Computed values

1. non-crystalline Sb$_{33}$Ge$_{27}$S$_{40}$: r²SCAN (remark: a learned potential made the glass) static dielectric constant 24.992
2. non-crystalline 54HfO$_{2}$-31TiO$_{2}$-14.9Al$_{2}$O$_{3}$ (mol%): r²SCAN (remark: a learned potential made the glass) static dielectric constant 18.5
3. amorphous Ge42As17Sb10Te31: r²SCAN (remark: a learned potential made the glass) static dielectric constant 30.329
4. non-crystalline 53.7HfO$_{2}$-22Ta$_{2}$O$_{5}$-24.4TiO$_{2}$ (mol%): r²SCAN (remark: a learned potential made the glass) static dielectric constant 18.6
5. amorphous Zr93Nb7 oxide: r²SCAN (remark: a learned potential made the glass) static dielectric constant 24.961
6. non-crystalline 82.3SiO$_{2}$-13.5TiO$_{2}$-4.2Al$_{2}$O$_{3}$ (mol%): r²SCAN (remark: a learned potential made the glass) static dielectric constant 4.700
7. non-crystalline 54GeO$_{2}$-46TiO$_{2}$ (mol%): r²SCAN (remark: a learned potential made the glass) static dielectric constant 11.823
8. non-crystalline Ge$_{49}$Te$_{33}$Se$_{18}$: r²SCAN (remark: a learned potential made the glass) static dielectric constant 28.3
9. non-crystalline 45Al$_{2}$O$_{3}$-45SiO$_{2}$-10.1B$_{2}$O$_{3}$ (mol%): r²SCAN (remark: a learned potential made the glass) static dielectric constant 6.151
10. non-crystalline 40.8Nb$_{2}$O$_{5}$-59.2TiO$_{2}$ (mol%): r²SCAN (remark: a learned potential made the glass) static dielectric constant 27.377
11. non-crystalline 73.5GeO$_{2}$-18.4SiO$_{2}$-8.1Al$_{2}$O$_{3}$ (mol%): r²SCAN (remark: a learned potential made the glass) static dielectric constant 5.464
12. non-crystalline 65.3Al$_{2}$O$_{3}$-34.7SrO (mol%): r²SCAN (remark: a learned potential made the glass) static dielectric constant 8.913